Calculated properties

Within OFR2, HfTiMnAu (P4mm, No. 99) is found to have a volume of the conventional unit cell (4 atoms) of 63.43 Å³ and a volume per atom of 15.86 Å³.